Ba2Pd6SnSi (C2/m)
functional: r²SCAN
first-neighbor distance r(Pd–Si): 2.39 Å
first-neighbor distance r(Pd–Sn): 2.67 Å
first-neighbor distance r(Ba–Pd): 3.21 Å

CaMgAg (001) (Pnma, #62), top layer Ca, then Ag
functional: r²SCAN
work function Φ: 2.86 eV

SrPb$_{2}$Se$_{3}$ (P-3m1, #164)
functional: SCAN+rVV10
directional harmonic mean hole mass ⟨1/m$_{h}$*⟩⁻¹: 0.259 m₀

Li$_{2}$GaRhO$_{4}$ (P2/m, #10)
functional: r²SCAN
softest optical mode frequency at q = 0 (negative if unstable): 167.3 cm^-1
relative permittivity ε$_{r}$ (electronic contribution, averaged over directions): 4.642
isotropically averaged refractive index n(λ → ∞): 2.155

Mg$_{2}$Si$_{2}$AsP$_{3}$ (C2, #5)
functional: r²SCAN
remark: signs depend on the cell's orientation
e14 coefficient: -0.18 C/m2
e16 coefficient: 0.20 C/m2
e21 coefficient: 0.11 C/m2
e22 coefficient: 0.01 C/m2
e23 coefficient: -0.12 C/m2
e25 coefficient: -0.06 C/m2

BiCu$_{2}$O$_{4}$ (P2/m, #10)
functional: r2SCAN+U
formation energy from the elements: -0.76 eV atom⁻¹

Hf$_{2}$IrSi$_{2}$ (Immm, #71), Mössbauer hyperfine parameters of 193Ir
functional: r²SCAN
isomer shift (IS) at the Ir site relative to Ir metal: 0.32 mm/s

NbS (P-6m2)
functional: r²SCAN
ω$_{p}$ (E ∥ a): 5.5 eV
plasma frequency ω$_{p}$ along c: 7.1 eV

Sr$_{2}$Ca$_{4}$SeTe$_{5}$ (C2/m, #12), +1% uniaxial strain along [010]
functional: PBEsol
remark: doubtful
electron effective mass m*: 0.34 m₀

AgZn$_{5}$Al$_{6}$ (Cmmm, #65)
functional: r²SCAN
volume-normalised absorption cross-section of a small spherical particle in water over 400–700 nm: 6.0 μm²/μm³
volume-normalised absorption cross-section of a small spherical particle in water over 700–1350 nm: 0.83 μm²/μm³

YPt2Sn (Fm-3m)
functional: PET-MAD-S 1.6 (machine-learned potential)
elastic stiffness constant C$_{11}$: -77.89 GPa
elastic stiffness constant C$_{12}$: 309.6 GPa
elastic stiffness constant C$_{13}$: 114.2 GPa
elastic stiffness constant C$_{33}$: 118.2 GPa
elastic stiffness constant C$_{44}$: -228.8 GPa

HgIn4As4Te (R3m)
functional: SevenNet-l3i5+D3(BJ) (machine-learned potential)
softest optical mode frequency at q = 0 (negative if unstable): 13.97 cm^-1